Calculated properties

BaP2 (C2/m) / r2SCAN+rVV10 / mean Bader charge on barium atoms: 1.39 e / mean Bader charge on phosphorus atoms: -0.70 e
TiSnSb (Fddd), (010) surface, 12.1 Å film / LDA / density of states within about 0.2 eV of the Fermi energy: 0.718 states/eV per atom
orthorhombic CsZr₁₈Se₂₀ (cesium zirconium selenide) (Pmm2) / r2SCAN / surface energy of the most stable facet and termination: 0.24 J m⁻² / Φ (lowest-energy face, lowest-energy termination): 0.86 eV
tetragonal KMg₄As₃ (potassium magnesium arsenide) (P4/mmm) / PET-MAD-S 1.6+D3(BJ) (machine-learned potential) / cell volume per atom: 24.7 Å^3/atom
C14H30N8O4Pt (P-1) / r2SCAN+rVV10 / energy above the convex hull: 138 meV/atom / atomisation energy per atom: 4.39 eV/atom / mass density: 2.10 g/cm3 / formation energy per atom including spin-orbit coupling: -0.283 eV/atom
junction between GaSb₀.₈₇₅As₀.₁₂₅ and Ga₀.₀₆₂₅In₀.₉₃₇₅As, pseudomorphic on InAs(001) / HSE06 + SOC / ΔE_c (Ga0.0625In0.9375As relative to GaSb0.875As0.125): -0.736 eV / ΔE_v (GaSb0.875As0.125 relative to Ga0.0625In0.9375As): 0.526 eV / calculated bandgap of GaSb0.875As0.125: 0.487 eV / calculated bandgap of Ga0.0625In0.9375As: 0.277 eV
Ba2La4As3O2 (I4/mmm) / r2SCAN+rVV10 / minimum lanthanum–oxygen bond distance d_min: 2.47 Å / minimum barium–oxygen bond distance d_min: 2.64 Å / minimum lanthanum–arsenic bond distance d_min: 3.12 Å
tetragonal LiCuO (lithium copper oxide) (I4/mmm) / r2SCAN / V_zz(Li): -0.25 ×10²¹ V/m² / asymmetry parameter of the electric field gradient at Li: 0.63 / magnitude of C_Q(Li): 0.241 MHz / maximum lithium nuclear quadrupole resonance (NQR) frequency: 0.128 MHz / V_zz(Cu): -8.03 ×10²¹ V/m² / asymmetry parameter of the electric field gradient at Cu: 0.09
monoclinic Rb₃La₂PaSe₆ (rubidium lanthanum protactinium selenide) (C2/m) / r2SCAN+rVV10 / largest sphere-integrated spin magnetic moment: 1.30 μB
triclinic C₈H₁₂BrNO₃ (P1) / r2SCAN+rVV10 / single-crystal elastic constant C45: 1.2 GPa / single-crystal elastic constant C46: 0.7 GPa / single-crystal elastic constant C56: -0.1 GPa
rhombohedral ZnGeSe₂ (R3m) / r2SCAN+rVV10 shifted to the HSE06 gap / long-wavelength refractive index: 3.09 / electronic contribution to the dielectric constant: 9.56 / refractive index at 589 nm: 3.64 / optical anisotropy Δn in the long-wavelength limit: 0.064 / birefringence at a wavelength of 589 nm: 0.055 / photon energy at which the direct absorption coefficient reaches 1 μm⁻¹: 1.79 eV
orthorhombic CrPdAs (chromium palladium arsenide) (Pnma), (010) surface, 7.5 Å thick film / mBEEF / density of states within about 0.2 eV of the Fermi energy: 0.535 states/eV per atom / electron spin polarization in an energy window around E_F: 18.37 % / largest on-site spin moment: 3.768 μB